Calculated properties

[r2SCAN] Ba2MgGa2P4 (space group C2/m): me* = 0.47 m0